Computed values

At the HSE06 hybrid DFT level, Ba<sub>3</sub>Sr<sub>6</sub>La<sub>6</sub>Al<sub>6</sub>Re<sub>4</sub>O<sub>35</sub> [C2/m] shows a theoretical E<sub>g</sub> of 2.46 eV.

At the HSE06 hybrid DFT level, MoGaOCl4 [C2] shows a theoretical E<sub>g</sub> of 1.37 eV.

At the r2SCAN+rVV10 level, ZrAt<sub>2</sub>Cl [Cmcm] shows a theoretical E<sub>g</sub> of 0.00 eV.

At the HSE06 hybrid DFT level, K<sub>6</sub>Tl<sub>2</sub>Sb<sub>3</sub> [C2/c] shows a theoretical E<sub>g</sub> of 0.51 eV.

At the HSE06 hybrid DFT level, C<sub>9</sub>H<sub>12</sub>BrN<sub>3</sub>O<sub>4</sub>S [P-1] shows a theoretical E<sub>g</sub> of 3.52 eV.

At the HSE06+D3 level, Zn<sub>2</sub>Al<sub>2</sub>Se<sub>5</sub> [P-3m1] shows a theoretical E<sub>g</sub> of 1.26 eV.

At the HSE06 hybrid DFT level, LaPSe<sub>4</sub> [P2<sub>1</sub>/m] shows a theoretical E<sub>g</sub> of 2.11 eV.

At the r2SCAN meta-GGA level, Sc<sub>4</sub>La<sub>3</sub>BiO<sub>12</sub> [P1] (-2% biaxial strain in the (001) plane) shows a theoretical E<sub>g</sub> of 3.84 eV.

At the HSE06 hybrid DFT level, IrOCl<sub>3</sub> [P4<sub>2</sub>/mnm] shows a theoretical E<sub>g</sub> of 0.85 eV.

According to HSE12, the Mg<sub>5</sub>Rh<sub>6</sub>Cu(001) surface [Immm] (6.5 Å film) has a theoretical E<sub>g</sub> of 0.00 eV.

According to HSE06 hybrid DFT, C8H5Cl2NO2S4 [P-1] has a theoretical E<sub>g</sub> of 2.97 eV.

According to HSE06 hybrid DFT, KAlVCl<sub>6</sub> [P-31c] has a theoretical E<sub>g</sub> of 4.31 eV.

According to HSE06 hybrid DFT, spinel zinc thiochromite [Fd-3m] has a theoretical E<sub>g</sub> of 1.68 eV.

At the r2SCAN meta-GGA level, La<sub>3</sub>Co<sub>2</sub>Ge<sub>2</sub> [Immm] shows a theoretical E<sub>g</sub> of 0.00 eV.

At the HSE06 hybrid DFT level, K<sub>2</sub>(OH)Cl [P2<sub>1</sub>/m] shows a theoretical E<sub>g</sub> of 5.49 eV.

At the HSE06 hybrid DFT level, NbO<sub>2</sub> (niobium(IV) oxide) [P2<sub>1</sub>/c] shows a theoretical E<sub>g</sub> of 1.24 eV. Experiment gives NbO2 (I41/a) a band gap of 0.88 eV.

At the evGW@r2SCAN level, ordered Cd<sub>0.25</sub>Hg<sub>0.25</sub>Zn<sub>0.5</sub>S [Pm] (on the lattice of CdHgZn2Se4) shows a theoretical E<sub>g</sub> of 1.81 eV.

At the GW (G0W0@r2SCAN) level, AlSe [P63/mmc] shows a theoretical E<sub>g</sub> of 2.41 eV.

According to HSE06 hybrid DFT, Cs<sub>2</sub>CrH<sub>5</sub> [P4/mmm] has a theoretical E<sub>g</sub> of 3.55 eV.

At the HSE06 hybrid DFT level, RbSb<sub>2</sub>(C<sub>2</sub>O<sub>4</sub>)F<sub>5</sub> [P2<sub>1</sub>2<sub>1</sub>2<sub>1</sub>] shows a theoretical E<sub>g</sub> of 4.61 eV.

According to HSE06 hybrid DFT, Cs<sub>2</sub>CeHoSe<sub>4</sub> [P-3m1] (remark: 4f levels left out) has a theoretical E<sub>g</sub> of 2.68 eV.

According to rVV10, CBr<sub>2</sub>Se<sub>4</sub> [Pna2<sub>1</sub>] (at 1 GPa) has a theoretical E<sub>g</sub> of 0.95 eV.

At the HSE06 hybrid DFT level, the MoCo<sub>5</sub>(10-10) surface [P-62m] (3.8 Å film) shows a theoretical E<sub>g</sub> of 0.00 eV.

At the WC level, ScAu4 [I4/m] (+0.8% uniaxial strain along [110]) shows a theoretical E<sub>g</sub> of 0.00 eV.